MgCdTi2O6 [No. 146] by r2SCAN meta-GGA -> energy above hull 10 meV/atom, cohesive energy 5.80 eV/atom, density 4.97 g/cm³
Li3NpPu2Se6 [C2/m] by r2SCAN meta-GGA -> magnetic moment 1.17 μB/atom
KEuFe4P4 [No. 123] by r2SCAN meta-GGA -> quadrupole coupling size (Eu) 70.4 MHz, highest NQR line (Eu) 21.0 MHz, field gradient Vzz (Fe) 3.05 ×10²¹ V/m², field gradient's asymmetry (Fe) 0.64
InAl2As3 [No. 9], for T = 600 K by r²SCAN+rVV10 -> frequency below which heat is carried (50%) 40 cm-1, frequency below which heat is carried (90%) 109 cm-1
SrAu3In3 (010) [No. 59], outermost layer a half layer of SrAuIn, subsurface In by r2SCAN meta-GGA -> work function 3.50 eV
Ni2.25Cu0.75Pt [Pm-3m], random alloy by r2SCAN meta-GGA -> mean nearest neighbour distances (Ni–Ni) 2.57 Å, mean nearest neighbour distances (Ni–Cu) 2.59 Å, mean nearest neighbour distances (Ni–Pt) 2.57 Å, mean nearest neighbour distances (Cu–Cu) 2.58 Å, mean nearest neighbour distances (Cu–Pt) 2.58 Å
Ta5Pd2 [No. 139], uniaxially strained by +1.2% along [100] by EAM (force field) -> volume 17.6 Å³/atom
ZnSc3N2 [P63/mmc] by r2SCAN meta-GGA -> interband ε2 (3 eV) 5.6, interband ε2 (5 eV) 6.9